- BaCa4Te5 (C2/m), hole transport: r2SCAN + SOC thermopower at 300 K for a doping level of 1e+18 cm⁻³ 455 μV/K, thermopower at 300 K for a doping level of 1e+19 cm⁻³ 262 μV/K, thermopower at 300 K for a doping level of 1e+20 cm⁻³ 99 μV/K, thermopower at 300 K for a doping level of 1e+21 cm⁻³ 23 μV/K
- Zn(HSeO3)2·2H2O (P21/c), hole transport: r2SCAN + SOC (remark: The holes are so heavy that they may hop rather than move in bands, which the calculation assumes) thermopower at 300 K for a doping level of 1e+18 cm⁻³ 798 μV/K, thermopower at 300 K for a doping level of 1e+19 cm⁻³ 599 μV/K, thermopower at 300 K for a doping level of 1e+20 cm⁻³ 401 μV/K, thermopower at 300 K for a doping level of 1e+21 cm⁻³ 201 μV/K
- half-Heusler YNiBi (F-43m), free carriers (electrons): r2SCAN + SOC (remark: The undoped crystal's own electrons and holes change the coefficient by 10 μV/K or more up to 10¹⁸ per cm³ at 300 K, up to 10²⁰ at 600 K and up to 10²⁰ at 900 K, and the second set's often at heavier doping and lower temperature too. Those values, of which some even have their sign reversed, hang on the gap, and on giving electrons and holes the same relaxation time. HSE06 gives these bands a gap of 0.17 eV) thermopower at 300 K for a doping level of 1e+18 cm⁻³ -263 μV/K, thermopower at 300 K for a doping level of 1e+19 cm⁻³ -415 μV/K, thermopower at 300 K for a doping level of 1e+20 cm⁻³ -225 μV/K, thermopower at 300 K for a doping level of 1e+21 cm⁻³ -61 μV/K
- AgCd2GaS4 (Pmn21), electrons: HSE06 + SOC thermopower at 300 K for a doping level of 1e+18 cm⁻³ -278 μV/K, thermopower at 300 K for a doping level of 1e+19 cm⁻³ -110 μV/K, thermopower at 300 K for a doping level of 1e+20 cm⁻³ -29 μV/K
- Cu4HfTe4 (I-42m), electrons: r2SCAN + SOC (remark: The undoped crystal's own electrons and holes change the coefficient by 10 μV/K or more up to 10¹⁸ per cm³ at 900 K, and the second set's often at heavier doping and lower temperature too. Those values hang on the gap, and on giving electrons and holes the same relaxation time. r2SCAN usually makes a gap too narrow. HSE06 gives these bands a gap of 1.88 eV) thermopower at 300 K for a doping level of 1e+18 cm⁻³ -588 μV/K, thermopower at 300 K for a doping level of 1e+19 cm⁻³ -390 μV/K, thermopower at 300 K for a doping level of 1e+20 cm⁻³ -198 μV/K, thermopower at 300 K for a doping level of 1e+21 cm⁻³ -53 μV/K
- ZnSO4 (zinc(II) sulfate) (Pnma), free carriers (electrons): HSE06 + SOC thermopower at 300 K for a doping level of 1e+18 cm⁻³ -396 μV/K, thermopower at 300 K for a doping level of 1e+19 cm⁻³ -206 μV/K, thermopower at 300 K for a doping level of 1e+20 cm⁻³ -65 μV/K
- MgZnTe2 (Cm), free carriers (electrons): HSE06 + SOC thermopower at 300 K for a doping level of 1e+18 cm⁻³ -271 μV/K, thermopower at 300 K for a doping level of 1e+19 cm⁻³ -104 μV/K, thermopower at 300 K for a doping level of 1e+20 cm⁻³ -54 μV/K
- Cs4Mg3H10 (Cmce), free carriers (electrons): HSE06 + SOC thermopower at 300 K for a doping level of 1e+18 cm⁻³ -480 μV/K, thermopower at 300 K for a doping level of 1e+19 cm⁻³ -286 μV/K, thermopower at 300 K for a doping level of 1e+20 cm⁻³ -121 μV/K, thermopower at 300 K for a doping level of 1e+21 cm⁻³ -39 μV/K
- CuGaGeS4 (I-4), holes: HSE06 + SOC thermopower at 300 K for a doping level of 1e+18 cm⁻³ 654 μV/K, thermopower at 300 K for a doping level of 1e+19 cm⁻³ 456 μV/K, thermopower at 300 K for a doping level of 1e+20 cm⁻³ 264 μV/K, thermopower at 300 K for a doping level of 1e+21 cm⁻³ 102 μV/K
- Mg3TiO2(BO3)2 (Pmc21), free carriers (electrons): r2SCAN + SOC (remark: The electrons are so heavy that they may hop rather than move in bands, which the calculation assumes) thermopower at 300 K for a doping level of 1e+18 cm⁻³ -705 μV/K, thermopower at 300 K for a doping level of 1e+19 cm⁻³ -506 μV/K, thermopower at 300 K for a doping level of 1e+20 cm⁻³ -308 μV/K, thermopower at 300 K for a doping level of 1e+21 cm⁻³ -111 μV/K
- Tl2CS3 (thallous thiocarbonate) (C2/c), hole transport: r2SCAN + SOC thermopower at 300 K for a doping level of 1e+18 cm⁻³ 678 μV/K, thermopower at 300 K for a doping level of 1e+19 cm⁻³ 480 μV/K, thermopower at 300 K for a doping level of 1e+20 cm⁻³ 288 μV/K, thermopower at 300 K for a doping level of 1e+21 cm⁻³ 124 μV/K
- AlH3 (R-3c), holes: HSE06 + SOC thermopower at 300 K for a doping level of 1e+18 cm⁻³ 810 μV/K, thermopower at 300 K for a doping level of 1e+19 cm⁻³ 612 μV/K, thermopower at 300 K for a doping level of 1e+20 cm⁻³ 413 μV/K, thermopower at 300 K for a doping level of 1e+21 cm⁻³ 214 μV/K
- HgCdS2 (Pmn21), hole transport: r2SCAN + SOC (remark: The undoped crystal's own electrons and holes change the coefficient by 10 μV/K or more up to 10¹⁸ per cm³ at 600 K and up to 10¹⁹ at 900 K, and the second set's often at heavier doping and lower temperature too. Those values, of which some even have their sign reversed, hang on the gap, and on giving electrons and holes the same relaxation time. r2SCAN usually makes a gap too narrow. HSE06 gives these bands a gap of 1.25 eV) thermopower at 300 K for a doping level of 1e+18 cm⁻³ 510 μV/K, thermopower at 300 K for a doping level of 1e+19 cm⁻³ 318 μV/K, thermopower at 300 K for a doping level of 1e+20 cm⁻³ 160 μV/K, thermopower at 300 K for a doping level of 1e+21 cm⁻³ 61 μV/K
- CuP10 (P-1), holes: HSE06 + SOC thermopower at 300 K for a doping level of 1e+18 cm⁻³ 617 μV/K, thermopower at 300 K for a doping level of 1e+19 cm⁻³ 419 μV/K, thermopower at 300 K for a doping level of 1e+20 cm⁻³ 220 μV/K, thermopower at 300 K for a doping level of 1e+21 cm⁻³ 28 μV/K
- TlNbOBr4 (C2), electrons: HSE06 + SOC thermopower at 300 K for a doping level of 1e+18 cm⁻³ -579 μV/K, thermopower at 300 K for a doping level of 1e+19 cm⁻³ -380 μV/K, thermopower at 300 K for a doping level of 1e+20 cm⁻³ -183 μV/K, thermopower at 300 K for a doping level of 1e+21 cm⁻³ -29 μV/K
- BaSO4 (Pnma), electrons: HSE06 + SOC thermopower at 300 K for a doping level of 1e+18 cm⁻³ -400 μV/K, thermopower at 300 K for a doping level of 1e+19 cm⁻³ -210 μV/K, thermopower at 300 K for a doping level of 1e+20 cm⁻³ -67 μV/K, thermopower at 300 K for a doping level of 1e+21 cm⁻³ -42 μV/K
- Zr3Ni4Sb2As2 (I-42m), electrons: r2SCAN + SOC (remark: The undoped crystal's own electrons and holes change the coefficient by 10 μV/K or more up to 10¹⁸ per cm³ at 600 K and up to 10¹⁹ at 900 K, and the second set's often at heavier doping and lower temperature too. Those values hang on the gap, and on giving electrons and holes the same relaxation time. r2SCAN usually makes a gap too narrow. HSE06 gives these bands a gap of 0.75 eV) thermopower at 300 K for a doping level of 1e+18 cm⁻³ -436 μV/K, thermopower at 300 K for a doping level of 1e+19 cm⁻³ -249 μV/K, thermopower at 300 K for a doping level of 1e+20 cm⁻³ -137 μV/K, thermopower at 300 K for a doping level of 1e+21 cm⁻³ -63 μV/K
- LiBiO2 (Ibam), free carriers (electrons): HSE06 + SOC thermopower at 300 K for a doping level of 1e+18 cm⁻³ -560 μV/K, thermopower at 300 K for a doping level of 1e+19 cm⁻³ -362 μV/K, thermopower at 300 K for a doping level of 1e+20 cm⁻³ -165 μV/K, thermopower at 300 K for a doping level of 1e+21 cm⁻³ -37 μV/K
- Bi2Mg4O9 (P-3c1), hole transport: r2SCAN + SOC thermopower at 300 K for a doping level of 1e+18 cm⁻³ 761 μV/K, thermopower at 300 K for a doping level of 1e+19 cm⁻³ 563 μV/K, thermopower at 300 K for a doping level of 1e+20 cm⁻³ 365 μV/K
- Ge(SO4)2 (germanium(IV) sulfate) (C2/c), hole transport: r2SCAN + SOC (remark: The holes are so heavy that they may hop rather than move in bands, which the calculation assumes) thermopower at 300 K for a doping level of 1e+18 cm⁻³ 806 μV/K, thermopower at 300 K for a doping level of 1e+19 cm⁻³ 607 μV/K, thermopower at 300 K for a doping level of 1e+20 cm⁻³ 409 μV/K, thermopower at 300 K for a doping level of 1e+21 cm⁻³ 211 μV/K
- BiGaO3 (Pcca), hole transport: HSE06 + SOC thermopower at 300 K for a doping level of 1e+18 cm⁻³ 619 μV/K, thermopower at 300 K for a doping level of 1e+19 cm⁻³ 422 μV/K, thermopower at 300 K for a doping level of 1e+20 cm⁻³ 236 μV/K, thermopower at 300 K for a doping level of 1e+21 cm⁻³ 97 μV/K
- HfZrO4 (hafnium zirconate) (P21/c), hole transport: r2SCAN + SOC thermopower at 300 K for a doping level of 1e+18 cm⁻³ 582 μV/K, thermopower at 300 K for a doping level of 1e+19 cm⁻³ 384 μV/K, thermopower at 300 K for a doping level of 1e+20 cm⁻³ 195 μV/K, thermopower at 300 K for a doping level of 1e+21 cm⁻³ 59 μV/K
- orthorhombic calcium dibromide, free carriers (electrons): r2SCAN + SOC thermopower at 300 K for a doping level of 1e+18 cm⁻³ -477 μV/K, thermopower at 300 K for a doping level of 1e+19 cm⁻³ -283 μV/K, thermopower at 300 K for a doping level of 1e+20 cm⁻³ -116 μV/K, thermopower at 300 K for a doping level of 1e+21 cm⁻³ -65 μV/K
- CuAl3Se5 (P1), hole transport: HSE06 + SOC thermopower at 300 K for a doping level of 1e+18 cm⁻³ 539 μV/K, thermopower at 300 K for a doping level of 1e+19 cm⁻³ 344 μV/K, thermopower at 300 K for a doping level of 1e+20 cm⁻³ 177 μV/K, thermopower at 300 K for a doping level of 1e+21 cm⁻³ 89 μV/K
- HgP2 (R3m), free carriers (electrons): r2SCAN + SOC (remark: The undoped crystal's own electrons and holes change the coefficient by 10 μV/K or more up to 10¹⁸ per cm³ at 600 K and up to 10¹⁹ at 900 K, and the second set's often at heavier doping and lower temperature too. Those values hang on the gap, and on giving electrons and holes the same relaxation time. r2SCAN usually makes a gap too narrow. HSE06 gives these bands a gap of 0.66 eV) thermopower at 300 K for a doping level of 1e+18 cm⁻³ -474 μV/K, thermopower at 300 K for a doping level of 1e+19 cm⁻³ -286 μV/K, thermopower at 300 K for a doping level of 1e+20 cm⁻³ -133 μV/K, thermopower at 300 K for a doping level of 1e+21 cm⁻³ -40 μV/K
- Ti3O5(OH)2 (protonated trititanate) (C2/m), hole transport: HSE06 + SOC (remark: The holes are so heavy that they may hop rather than move in bands, which the calculation assumes) thermopower at 300 K for a doping level of 1e+18 cm⁻³ 784 μV/K, thermopower at 300 K for a doping level of 1e+19 cm⁻³ 586 μV/K, thermopower at 300 K for a doping level of 1e+20 cm⁻³ 388 μV/K, thermopower at 300 K for a doping level of 1e+21 cm⁻³ 192 μV/K
- BiRe2O6 (C2/c), holes: r2SCAN + SOC (remark: The undoped crystal's own electrons and holes change the coefficient by 10 μV/K or more up to 10²¹ per cm³ at 300 K, up to 10²¹ at 600 K and up to 10²¹ at 900 K, and the second set's often at heavier doping and lower temperature too. Those values, of which some even have their sign reversed, hang on the overlap, and on giving electrons and holes the same relaxation time. r2SCAN can close a real gap. HSE06 gives these bands no gap) thermopower at 300 K for a doping level of 1e+18 cm⁻³ -11 μV/K, thermopower at 300 K for a doping level of 1e+19 cm⁻³ -11 μV/K, thermopower at 300 K for a doping level of 1e+20 cm⁻³ -12 μV/K, thermopower at 300 K for a doping level of 1e+21 cm⁻³ -18 μV/K
- Na2CuAs (Cmcm), electrons: HSE06 + SOC thermopower at 300 K for a doping level of 1e+18 cm⁻³ -439 μV/K, thermopower at 300 K for a doping level of 1e+19 cm⁻³ -254 μV/K, thermopower at 300 K for a doping level of 1e+20 cm⁻³ -108 μV/K, thermopower at 300 K for a doping level of 1e+21 cm⁻³ -32 μV/K
- GaTaO4 (I41md), electrons: HSE06 + SOC thermopower at 300 K for a doping level of 1e+18 cm⁻³ -499 μV/K, thermopower at 300 K for a doping level of 1e+19 cm⁻³ -303 μV/K, thermopower at 300 K for a doping level of 1e+20 cm⁻³ -126 μV/K, thermopower at 300 K for a doping level of 1e+21 cm⁻³ -33 μV/K
- Cd2Ge2AsP3 (C2), free carriers (electrons): HSE06 + SOC thermopower at 300 K for a doping level of 1e+18 cm⁻³ -198 μV/K, thermopower at 300 K for a doping level of 1e+19 cm⁻³ -63 μV/K, thermopower at 300 K for a doping level of 1e+20 cm⁻³ -64 μV/K
- PbNb3S6 (P63/mcm), free carriers (electrons): r2SCAN + SOC (remark: The undoped crystal's own electrons and holes change the coefficient by 10 μV/K or more up to 10²¹ per cm³ at 300 K, up to 10²¹ at 600 K and up to 10²¹ at 900 K, and the second set's often at heavier doping and lower temperature too. Those values, of which some even have their sign reversed, hang on the overlap, and on giving electrons and holes the same relaxation time. r2SCAN can close a real gap. HSE06 gives these bands no gap) thermopower at 300 K for a doping level of 1e+18 cm⁻³ 15 μV/K, thermopower at 300 K for a doping level of 1e+19 cm⁻³ 15 μV/K, thermopower at 300 K for a doping level of 1e+20 cm⁻³ 15 μV/K, thermopower at 300 K for a doping level of 1e+21 cm⁻³ 20 μV/K
- Hf2Se3S3 (Pm), hole transport: r2SCAN + SOC (remark: The undoped crystal's own electrons and holes change the coefficient by 10 μV/K or more up to 10¹⁸ per cm³ at 600 K and up to 10¹⁹ at 900 K, and the second set's often at heavier doping and lower temperature too. Those values hang on the gap, and on giving electrons and holes the same relaxation time. r2SCAN usually makes a gap too narrow. HSE06 gives these bands a gap of 1.21 eV) thermopower at 300 K for a doping level of 1e+18 cm⁻³ 484 μV/K, thermopower at 300 K for a doping level of 1e+19 cm⁻³ 290 μV/K, thermopower at 300 K for a doping level of 1e+20 cm⁻³ 115 μV/K, thermopower at 300 K for a doping level of 1e+21 cm⁻³ 22 μV/K